{"formula": "Na2Ni2PdSe4", "sg": "C2/m", "xc": "HSE06 hybrid DFT", "volume of the conventional unit cell (18 atoms) [Å³]": 394.0}
{"formula": "PdPtB", "sg": "P2/m", "xc": "PET-MAD-S 1.6 (machine-learned potential)", "volume of the conventional unit cell (6 atoms) [Å³]": 77.68}
{"formula": "BaTiO3", "sg": "Pm-3m", "xc": "DFT (PBE)", "volume of the conventional unit cell [Å³]": 65.42, "number of formula units Z": 1}
{"formula": "Ni5CuBi2", "sg": "Amm2", "xc": "MACE-MPA-0 (machine-learned potential)", "volume of the conventional unit cell [Å³]": 234.1, "number of atoms in the cell": 16}
{"formula": "rock-salt NbC", "sg": "Fm-3m", "xc": "DFT (PBE)", "volume of the conventional unit cell [Å³]": 89.80, "number of atoms in the cell": 8}
{"formula": "HfTa3C2As2", "sg": "P3m1", "xc": "DFT (PBE)", "volume of the conventional unit cell [Å³]": 118.8, "number of atoms in the cell": 8, "volume per atom [Å³]": 14.85}
{"formula": "Al2NCl", "sg": "Pmn21", "xc": "DFT-LDA", "volume of the conventional unit cell [Å³]": 129.1, "number of atoms in the cell": 8}
{"formula": "Ta2Nb2Cr3", "sg": "P3m1", "xc": "PET-OMat-S (machine-learned potential)", "volume of the conventional unit cell (7 atoms) [Å³]": 109.0}
{"formula": "TaV2Mo2C3", "sg": "I4/mmm", "xc": "DFT (PBEsol)", "volume of the conventional unit cell (Z = 2) [Å³]": 180.8}
{"formula": "MgLaAg2Zn2", "sg": "P-3m1", "xc": "HISS", "volume of the conventional unit cell (Z = 1) [Å³]": 128.5}
{"formula": "Ag6Cu", "sg": "Immm", "xc": "r2SCAN meta-GGA", "volume of the conventional unit cell [Å³]": 231.0, "number of atoms in the cell": 14}
{"formula": "CoAuSnSe3", "sg": "Cmcm", "xc": "r2SCAN meta-GGA", "volume of the conventional unit cell (24 atoms) [Å³]": 521.8, "volume per atom [Å³]": 21.74}